Computed values

a (010)-oriented Al2BeN4Si surface (Pc) was studied in HSE06, as a correction to r2SCAN+rVV10, where its surface ionisation energy by HSE06 equals 6.75 eV and its surface electron affinity by HSE06 at the most stable face equals 0.33 eV.

a (0001)-oriented As2STe2 surface (R-3m) was studied in HSE06, as a correction to r2SCAN+rVV10, where its surface ionisation energy by HSE06 equals 4.62 eV and its surface electron affinity by HSE06 equals 3.78 eV.

Within HSE06, as a correction to r2SCAN+rVV10, a (001)-oriented GeRbSe4Sm surface (P2_12_12_1) (atoms: as cut) (remark: 4f levels left out) is found to have a surface ionisation energy by HSE06 of 3.67 eV and a surface electron affinity by HSE06 of 1.22 eV.

The (010) surface plane of ruthenium osmium sulfide RuOsS4 (P2_1/c) (against: TiO2) was studied in HSE06, with the vacuum from r2SCAN+rVV10, where its surface ionisation energy by HSE06 equals 5.53 eV and its surface electron affinity by HSE06 equals 4.50 eV.

a (001)-oriented Al3CuP2Se2 surface (P-4m2) was studied in HSE06, as a correction to r2SCAN+rVV10, where its surface ionisation energy by HSE06 equals 5.41 eV and its surface electron affinity by HSE06 at the most stable face equals 3.52 eV.

The (010) surface of Mg4Te3Se (Pmm2) was studied in HSE06, as a correction to r2SCAN+rVV10, where its surface ionisation energy by HSE06 equals 6.24 eV and its surface electron affinity by HSE06 at the most stable face equals 3.26 eV.